With r2SCAN+rVV10, we obtain for Mn₂PdTe₄ (space group Fd3̄m) a μ_0M of 0.42 T and a spin polarization at E_F of 51 %.